DFT results

| formula | space group | method | hydrostatic bulk modulus [GPa] |
|---|---|---|---|
| Y₄InSi | P2₁/m | r2SCAN | 52.8 |